DFT results

When a vacant Cu site (VCu) in Cu2 S2 Si1 Te2 Zn1 [#5] is calculated with r²SCAN with HSE06 band edges, the (0/-1) level relative to the valence band maximum is 0.08 eV and the (0/-1) level's depth below the conduction band minimum is 1.70 eV.
We ran r²SCAN+rVV10 on the (11-20) surface of rosiaite-type MnSb2O6 (d_slab = 5.2 Å) (remark: doubtful: it includes the strain energy of another functional's geometry) and found that its E_surf is 1.7 J/m².
When Al2 Ti2 W1 [#12] (-2.4% biaxial strain parallel to (001)) is calculated with GGA-PBEsol, the average DOS within approximately ±0.2 eV of the Fermi level is 0.627 states/eV per atom, the E_strain is 17.80 meV per atom and the mean in-plane stress σ∥ (positive = tensile) is -7.942 GPa.
We ran r²SCAN+rVV10 on Br10 Re3 Tl1 [#12] and found that its convex hull distance ΔE_hull is 7 meV per atom, its cohesive energy per atom is 3.46 eV/atom, its density ρ is 6.55 g/cm^3 and its formation enthalpy with spin-orbit coupling is -0.491 eV/atom.
We ran HSE on Hf3Sn [Pm-3m] and found that its mean atomic volume is 22 A^3/atom.
We ran GGA-PBEsol on Mg2CdZnSe4 [I-42m] and found that its wavenumber of the lowest-lying optical phonon at the Brillouin zone centre (negative if imaginary) is 59.53 cm⁻¹, its average high-frequency dielectric constant is 5.984, its average κL at 300 K is 6.466 W m⁻¹ K⁻¹, its phonon thermal conductivity perpendicular to the c-axis at 300 K is 6.864 W m⁻¹ K⁻¹, its Tr(κL)/3 at 300 K with zero isotopic mass variance is 6.663 W m⁻¹ K⁻¹ and its static refractive index n(0) averaged over directions is 2.446.
When Ba3 O13 P4 [#2] is calculated with HSE, the calculated E_gap is 7.1 eV.
When WMo2O8 [C2/m] is calculated with GGA-PBEsol, the enthalpy of formation is -2.0 eV/atom.